formula	space group	theory	result
Hg2Mg5S4Se3	R3m, no. 160	PET-MAD-S 1.6+D3(BJ) (machine-learned potential)	conventional cell volume (hexagonal axes) 1041 Å³; number of formula units Z 3; volume per atom 24.78 Å³
IrPtSn4	P4/mmm, no. 123	PET-MAD-S 1.6 (machine-learned potential)	conventional cell volume 132.0 Å³; number of atoms in the cell 6
GaTe	Cm, no. 8	r²SCAN+D3(BJ)	volume of the conventional unit cell (Z = 4) 241.6 Å³
AuAgZn6	R-3m	PET-OMAD-S (machine-learned potential)	volume of the conventional unit cell (hexagonal axes) 350.3 Å³; number of formula units Z 3
NbV3O10	P21	r2SCAN	unit-cell volume (Z = 2) 433.4 Å³
BiCa2O6V	Cmc2_1, no. 36	HSE06	volume of the conventional unit cell (40 atoms) 596.0 Å³
Cs4Rb3KH8	R-3m	r²SCAN+rVV10	conventional cell volume (hexagonal axes) 1347 Å³; number of formula units Z 3
Co3Mn4S6Br2	P-4m2	r²SCAN+rVV10	unit-cell volume 318.2 Å³; number of atoms in the cell 15